copper aluminate (CuAl<sub>2</sub>O<sub>4</sub>) (Cm) by DFT-r2SCAN => E<sub>hull</sub> 65 meV/atom, E<sub>coh</sub> per atom 5.72 eV/atom, DOS(E<sub>F</sub>) 0.20 per eV per atom, unenhanced Sommerfeld coefficient γ 3.22 mJ/(mol K²), calculated density 4.59 g cm⁻³ [lab value: CuAl2O4 (spinel, Fd-3m): density 4.625 g/cm³ (X-ray density)]
Ba<sub>2</sub>BiF<sub>8</sub> (Imm2) by DFT-r2SCAN => C<sub>V</sub> at 50 K 72 J/(mol K), C<sub>V</sub> at 100 K 152 J/(mol K), C<sub>V</sub> at 200 K 224 J/(mol K), C<sub>V</sub> at 298 K 249 J/(mol K), C<sub>V</sub> at 600 K 267 J/(mol K), C<sub>V</sub> at 1000 K 272 J/(mol K)
Ti<sub>2</sub>Pd<sub>3</sub>Au<sub>3</sub> (R32) by DFT-r2SCAN => E<sub>hull</sub> 71 meV/atom, E<sub>coh</sub> per atom 4.45 eV/atom, DOS(E<sub>F</sub>) 0.41 per eV per atom, unenhanced Sommerfeld coefficient γ 7.68 mJ/(mol K²), calculated density 12.91 g cm⁻³, SOC-corrected formation energy -0.474 eV/atom
Na2Li5Sn4 (R-3m) by DFT-r2SCAN => E<sub>hull</sub> 88 meV/atom, E<sub>coh</sub> per atom 2.38 eV/atom, DOS(E<sub>F</sub>) 0.20 per eV per atom, unenhanced Sommerfeld coefficient γ 5.3 mJ/(mol K²), calculated density 3.61 g cm⁻³, SOC-corrected formation energy -0.287 eV/atom
LaMgCuSn<sub>2</sub> (I-4m2) by DFT-r2SCAN => E<sub>hull</sub> 83 meV/atom, E<sub>coh</sub> per atom 3.67 eV/atom, DOS(E<sub>F</sub>) 0.55 per eV per atom, unenhanced Sommerfeld coefficient γ 6.50 mJ/(mol K²), calculated density 6.40 g cm⁻³, SOC-corrected formation energy -0.460 eV/atom
La6Ru3Bi (P21/m) by DFT-r2SCAN => E<sub>hull</sub> 66 meV/atom, E<sub>coh</sub> per atom 4.93 eV/atom, DOS(E<sub>F</sub>) 0.54 per eV per atom, unenhanced Sommerfeld coefficient γ 12.8 mJ/(mol K²), calculated density 7.41 g cm⁻³, SOC-corrected formation energy -0.448 eV/atom
Tl<sub>2</sub>ZrS<sub>3</sub> (P2<sub>1</sub>/m) by r2SCAN+rVV10 => vib. entropy (50 K) 52.8 J/(mol K), vib. entropy (100 K) 108.6 J/(mol K), vib. entropy (200 K) 190.2 J/(mol K), vib. entropy (298 K) 245.4 J/(mol K), vib. entropy (600 K) 346.2 J/(mol K), vib. entropy (1000 K) 422.4 J/(mol K)
Pu<sub>3</sub>PbH (Pm-3m) by DFT-r2SCAN => E<sub>hull</sub> 0.0 meV/atom, E<sub>coh</sub> per atom 3.52 eV/atom, DOS(E<sub>F</sub>) 2.42 per eV per atom, unenhanced Sommerfeld coefficient γ 28.50 mJ/(mol K²), calculated density 13.44 g cm⁻³, SOC-corrected formation energy -0.498 eV/atom
RuIrGe<sub>2</sub> (Pmc2<sub>1</sub>) by PBEsol+DMFT => Sommerfeld constant 3.304 mJ/(mol K²)
TaPd (P4/nmm) by PBEsol+DMFT => Sommerfeld constant 2.300 mJ/(mol K²)
Sc<sub>6</sub>SbS<sub>4</sub> (Cmcm) by DFT-r2SCAN => E<sub>hull</sub> 20 meV/atom, E<sub>coh</sub> per atom 5.27 eV/atom, DOS(E<sub>F</sub>) 0.65 per eV per atom, unenhanced Sommerfeld coefficient γ 16.9 mJ/(mol K²), calculated density 4.05 g cm⁻³, SOC-corrected formation energy -1.769 eV/atom
rock-salt hafnium nitride (HfN) (Fm-3m) by r2SCAN, quasi-harmonic to first order, at constant pressure, with the electrons' part, if any => r2SCAN isobaric heat capacity at room temperature 41.0 J/(mol K) [lab value: heat capacity 39.4 J/(mol K) (298.15 K)]
CaNi3ZnAl (P2/m) by PBEsol+DMFT => Sommerfeld constant 9.234 mJ/(mol K²)
Ti<sub>6</sub>PdAs<sub>2</sub> (P-62m) by DFT-r2SCAN => E<sub>hull</sub> 60 meV/atom, E<sub>coh</sub> per atom 4.93 eV/atom, DOS(E<sub>F</sub>) 0.81 per eV per atom, unenhanced Sommerfeld coefficient γ 17.19 mJ/(mol K²), calculated density 6.18 g cm⁻³
CaZn2GaGe (Imm2) by DFT-r2SCAN => E<sub>hull</sub> 13 meV/atom, E<sub>coh</sub> per atom 2.75 eV/atom, DOS(E<sub>F</sub>) 0.18 per eV per atom, unenhanced Sommerfeld coefficient γ 2.15 mJ/(mol K²), calculated density 5.54 g cm⁻³
AgZnInF<sub>6</sub> (P-31c) by DFT-r2SCAN => vib. entropy (50 K) 36.0 J/(mol K), vib. entropy (100 K) 93.6 J/(mol K), vib. entropy (200 K) 191.7 J/(mol K), vib. entropy (298 K) 265.5 J/(mol K), vib. entropy (600 K) 411.3 J/(mol K), vib. entropy (1000 K) 523.8 J/(mol K)